Calculated properties

r2SCAN predicts that Sc4SeTe4 (I4/m) has a cell volume (Z = 2) of 479.5 Å³.
LDA gives Mg2PrCu9 (P63/mmc) a unit cell volume (24 atoms) of 329.6 Å³.
LDA gives CSi (R-3m) a unit cell volume (hexagonal axes) of 129.1 Å³, a number of formula units Z of 6 and a volume per atom of 10.76 Å³.
PBEsol predicts that HfLiPtRh (F-43m) has a volume of the conventional unit cell (Z = 4) of 241.0 Å³.
r²SCAN+rVV10 gives Br2Pb (Fm-3m) a cell volume (12 atoms) of 391.6 Å³.
r2SCAN gives SrB2C2 (I4/mcm) a unit cell volume of 475.2 Å³ and a number of atoms in the cell of 40.
r2SCAN predicts that MgMn3Ni4 (Im-3m) has a unit cell volume of 201.4 Å³, a number of atoms in the cell of 16 and a volume per atom of 12.59 Å³.
r²SCAN+rVV10 gives wurtzite-derived Mg2SbN3 (Cmc21) a volume of the unit cell of 321.8 Å³ and a number of atoms in the cell of 24.
PBEsol gives Bi4Sc4SeTe3 (I4mm) a cell volume of 622.4 Å³ and a number of formula units Z of 2.
PBE gives In4As3P (Cm) a volume of the conventional unit cell of 457.4 Å³ and a number of formula units Z of 2.
r2SCAN predicts that ordered In0.5Ga0.5BN2 (R3m) has a cell volume V (hexagonal axes, 24 atoms) of 227.7 Å³ and a volume per atom of 9.486 Å³.
PET-OMat-S (machine-learned potential) gives Ru3AlCo3 (R3m) (remark: not the ground state) a cell volume V (hexagonal axes) of 268.6 Å³ and a number of atoms in the cell of 21.
PBEsol gives AcBC2N2 (P21/m) a unit-cell volume (Z = 2) of 157.3 Å³.
LDA gives InN2V4Zn (P-6m2) a volume of the conventional unit cell (Z = 1) of 94.17 Å³.
MACE-MPA-0 (machine-learned potential) gives SrCuO6I (P-31c) a volume of the unit cell of 256.5 Å³ and a number of formula units Z of 2.
PET-OMat-S (machine-learned potential) gives Ru3PtPdNi (Pmm2) a unit cell volume of 83.20 Å³ and a number of atoms in the cell of 6.